Calculated properties

Formula, Space group, observed, Theory, Remark, Result
CdI2-type vanadium diiodide (VI2), -, heat capacity 74.8 J/(mol K) (298.15 K), r²SCAN+U+rVV10, -, isochoric heat capacity (50 K) 34.5 J/(mol K); isochoric heat capacity (100 K) 57.3 J/(mol K); isochoric heat capacity (200 K) 69.3 J/(mol K); isochoric heat capacity (298 K) 72.3 J/(mol K); isochoric heat capacity (600 K) 74.1 J/(mol K); isochoric heat capacity (1000 K) 74.7 J/(mol K)
ZrNbGe, Pnma, -, DFT (r2SCAN), -, energy above hull 14 meV/atom; cohesive energy 6.10 eV/atom; states at Fermi level 0.51 per eV per atom; unenhanced Sommerfeld coefficient 3.63 mJ/(mol K²); density 7.64 g/cm³
"germanium-antimony-sulfur glass (44 at.% Ge, 20 at.% Sb and 36 at.% S)", -, -, r²SCAN+rVV10, a learned potential made the glass, vibrational entropy at 300 K 4.32 k_B per atom; zero-point energy 32.3 meV/atom
CsPt4O8, R-3m, -, DFT (r2SCAN), -, energy above hull 37 meV/atom; cohesive energy 4.27 eV/atom; states at Fermi level 0.53 per eV per atom; unenhanced Sommerfeld coefficient 16.2 mJ/(mol K²); density 7.16 g/cm³; formation energy with spin-orbit coupling -0.744 eV/atom